According to HSE06, AgTeI(010) surface in No. 12 (8.4 Å film) (remark: doubtful: a missing or small moment may come from starting with too little spin, or none) has a calculated electronic band gap of 0.0 eV.
At the HSE06 level, a defect pair of H at an interstitial site and a Si monovacancy in zinc-blende Si0.5Ge0.5 (an ordered alloy) shows a defect magnetic moment μ in the q = +1 state of 0 Bohr magnetons, a defect magnetic moment μ in the q = 0 state of 1 Bohr magnetons, a defect magnetic moment μ in the q = -2 state of 1 Bohr magnetons and a defect magnetic moment μ in the q = -3 state of 0 Bohr magnetons.
At the r2SCAN shifted to the HSE06 gap level, Na2SrBe2F8 in No. 166 shows a refractive index n (λ → ∞) of 1.39, an ε∞ of 1.95, an optical constant n at 589 nm of 1.40, a static electronic birefringence of 0.006, a 589 nm birefringence of 0.007 and an Abbe no. of 130.
According to SevenNet-0 (machine-learned potential), Mg6Zn2N in No. 123 has a min. optical phonon freq. at Γ (imag. as negative) of 71.74 cm-1.